Simulation summary

Compound	Symmetry	Case	Method	Remark	Result
YCuSe2	C2/m, #12	-	HSE06	-	high-frequency relative permittivity 7.31; refractive index 2.70; birefringence 0.078; normal-incidence reflectivity from ε∞ 0.212; electronic polarisability 15.0 Å³ per formula unit
Ba3PdSn2O9	P-3m1, #164	-	r²SCAN	without LO-TO splitting	highest optical phonon frequency at Γ 755 cm-1
Ba4CaZr5O15	Cmmm	-	r²SCAN	-	calculated VBM–CBM gap 3.73 eV
LaYPdCu	Amm2, #38	-	r²SCAN	-	real part of the dielectric constant at a wavelength of 633 nm -2.1; absorptive part ε2 of the complex permittivity for 633 nm light 14
Ca2(C2O4)Cl2·2H2O	C2/m, #12	sulfur substituting for oxygen (SO), site 8j at 0.11 0.32 0.99	r2SCAN with HSE06 band edges	further charges may be stable	zero-phonon transition energy for electron capture by the q = +1 defect 4.02 eV; structural relaxation energy after a defect of charge +1 captures an electron 1.27 eV; mean phonon energy of the q → q − 1 electron-capture transition with q = +1 70 meV; S (Huang–Rhys, lower bound) for e⁻ capture at q = +1 18.2; classical energy barrier to non-radiative electron capture by the defect in charge state +1 1.48 eV; luminescence band maximum for radiative capture of an electron by the defect with charge +1 2.74 eV
Ba2PdScO6	Fm-3m, #225	-	r²SCAN	-	absorptive part of the interband relative permittivity at 0.5 eV 2.5; absorptive part of the interband relative permittivity at 0.75 eV 1.9; absorptive part of the interband relative permittivity at 1 eV 2.6; absorptive part of the interband relative permittivity at 1.25 eV 1.9; absorptive part of the interband relative permittivity at 1.5 eV 0.42; absorptive part of the interband relative permittivity at 2 eV 1.3
BiSn4Te3	I4/mmm	-	r2SCAN+rVV10	-	absorptive part of the interband relative permittivity at 0.5 eV 63; absorptive part of the interband relative permittivity at 0.75 eV 49; absorptive part of the interband relative permittivity at 1 eV 52; absorptive part of the interband relative permittivity at 1.25 eV 78; absorptive part of the interband relative permittivity at 1.5 eV 64; absorptive part of the interband relative permittivity at 2 eV 33
Ti2NiCd5	I4/mmm, #139	-	AM05	-	calculated VBM–CBM gap 0.00 eV
(100)-oriented YAgSn2Se4 surface	P2/m, #10	a half-occupied layer of AgSn termination above 2 Se	r2SCAN+rVV10	-	surface energy γ 0.38 J/m^2
ordered Ga0.25Al0.75	I4/mmm, #139	-	r²SCAN	-	L* (CIELAB colour) 96; CIELAB a* (+ red, − green) 0.00; CIELAB b* -1; chroma (C*ab) 1
SrAu2Ga2	P4/nmm, #129	-	r²SCAN	-	superconducting transition temperature for μ* = 0.10 2.1 K; superconducting transition temperature for μ* = 0.16 1.0 K
(001)-oriented HfTiPd2Cu2In2 surface	P-4m2, #115	TiIn termination above PdCu and, on the other side, PdCu termination above HfIn	r²SCAN	-	averaged surface energy E_surf 1.81 J/m^2; average isotropic surface stress (positive = tensile) 2.6 N/m
Ti6TeS	Amm2	1 + 1 superlattice	PBEsol	-	ΔEf -0.63 eV atom⁻¹
HgBeTe2	I-42d, #122	vanadium substituting for mercury	r2SCAN+rVV10 with HSE06 band edges	further charges may be stable	(+/0) thermodynamic transition level above the valence band edge 0.56 eV; (+/0) thermodynamic transition level below the conduction band edge 1.35 eV; (0/-) thermodynamic transition level above the valence band edge 1.78 eV; (0/-) thermodynamic transition level below the conduction band edge 0.13 eV
Nb2Fe3Ga	P6_3/mmc, #194	-	r²SCAN	-	total magnetic moment per atom 0.00 Bohr magnetons per atom
LaNiC	P-1	-	r²SCAN	-	zz component of the La electric-field-gradient tensor in its principal axis system -20.8 ×10²¹ V/m²; electric field gradient asymmetry η at the lanthanum nucleus 0.82; magnitude of the La quadrupole coupling constant 104 MHz; highest La NQR frequency 20.6 MHz; zz component of the Ni electric-field-gradient tensor in its principal axis system 10.9 ×10²¹ V/m²; electric field gradient asymmetry η at the nickel nucleus 0.88
Bi2O2(TeO3)	Aem2, #39	p-type transport	HSE06 with spin–orbit coupling	-	maximum S²σ/τ at 300 K 5.2 ×10¹⁰ W/(m K² s); maximum S²σ/τ at 600 K 8.4 ×10¹⁰ W/(m K² s); maximum S²σ/τ at 900 K 9.4 ×10¹⁰ W/(m K² s)
Zr3NiPd2Zn3	P-62m, #189	-	r²SCAN	-	L* (CIELAB colour) 81; CIELAB a* (+ red, − green) 0.00; CIELAB b* 3; chroma (C*ab) 3
Hf2Zr2O	P4/mmm, #123	-	PBEsol	-	lowest ω_opt(Γ) (< 0 if imaginary) 116.0 cm-1
LaP5	P21/m	-	r2SCAN with spin–orbit coupling	The undoped crystal's own electrons and holes change the coefficient by 10 μV/K or more up to 10¹⁸ per cm³ at 300 K, up to 10¹⁹ at 600 K and up to 10²⁰ at 900 K, and the second set's often at heavier doping and lower temperature too. Those values, of which some even have their sign reversed, hang on the gap, and on giving electrons and holes the same relaxation time. r2SCAN usually makes a gap too narrow. HSE06 gives these bands a gap of 0.61 eV	thermopower S at 300 K (undoped, direction of third-highest electrical conductivity) -362 μV/K; thermopower S at 600 K (undoped, direction of third-highest electrical conductivity) -239 μV/K; thermopower S at 900 K (undoped, direction of third-highest electrical conductivity) -182 μV/K
Mg4RhPd2Au	R-3m	-	PET-MAD-S 1.6 (machine-learned potential)	-	volume per atom 15.8 Å^3/atom
C14H14N8S4	P2_1/c, #14	-	r2SCAN+rVV10 shifted to the HSE06 gap	-	refractive index along the b axis at 589 nm 1.95; real part of the refractive index at 589 nm with the electric field 51° off the a axis 1.95; n at 589 nm along the indicatrix axis 36° from the crystallographic c axis 2.09
HfZrSeS5	Pm, #6	p-type transport	HSE06 with spin–orbit coupling	-	thermopower S with 1e+18 carriers/cm³ at 300 K 576 μV/K; thermopower S with 1e+19 carriers/cm³ at 300 K 379 μV/K; thermopower S with 1e+20 carriers/cm³ at 300 K 194 μV/K; thermopower S with 1e+21 carriers/cm³ at 300 K 47 μV/K
In3CrF6	R-3, #148	-	r2SCAN+U	without LO-TO splitting	highest optical phonon frequency at Γ 503 cm-1
AlMoPO7	P2_1/c, #14	-	r2SCAN+rVV10	-	calculated Eg (direct) 2.38 eV
Nb3VS6	P6_322, #182	neutral vacancy on the niobium sublattice (v_{Nb}), site 2a at 0 0 0, Nb-rich	r²SCAN	-	formation energy before relaxation 5.35 eV
TaP (tantalum phosphide)	I4_1md, #109	-0.8% biaxial strain in the (001) plane	r²SCAN	-	E(ε) − E(0) 2.510 meV per atom; average in-plane normal stress (+ tensile, − compressive) -3.200 GPa
Na2MnFe2(PO4)3	C2/c, #15	-	r2SCAN+U	-	mh* (∥ b) 4.8 mₑ; hole eff. mass (c direction) 17 mₑ
Sr3CoNbO7	Aea2	-	r2SCAN+U	-	total magnetic moment per atom 0.00 Bohr magnetons per atom
Th2Pd	I4/mcm, #140	-	r²SCAN	-	bulk modulus 86 GPa
YSn3 on an AlN(10-10) substrate	-	-	r2SCAN with HSE06 band edges	this method failed its lab check	ΦBn 2.51 eV; ΦBp 3.10 eV
LuOBr (lutetium oxybromide)	P4/nmm, #129	-	PBEsol	-	lowest ω_opt(Γ) (< 0 if imaginary) 60.77 cm-1; κl,avg (300 K) 4.265 W/(m K); lattice thermal conductivity κ⊥ (normal to c) at 300 K 6.212 W/(m K); lattice thermal conductivity κL along c at 300 K 0.373 W/(m K); isotropic average of the lattice thermal conductivity tensor at 300 K in the absence of isotopic disorder 4.290 W/(m K)